First-principles data

- Fe3CoAl6 (P4/mmm, tetragonal): r2SCAN (remark: the magnetic order is undecided) lowest energy among non-FM spin configurations, referenced to FM -48 meV per magnetic atom